Formula & Symmetry & Method & V$_{zz}$(N) [×10²¹ V/m²] & N quadrupolar asymmetry parameter η$_Q$ & Absolute value of eQV_zz/h at the nitrogen nucleus [MHz] & Highest NQR transition frequency for N [MHz] & V$_{zz}$(Zn) [×10²¹ V/m²] & Zn quadrupolar asymmetry parameter η$_Q$ \\
\hline
C24H26N2O14Zn2 & P-1 & r2SCAN+rVV10 & -6.22 & 0.16 & 3.08 & 2.43 & -2.41 & 0.77 \\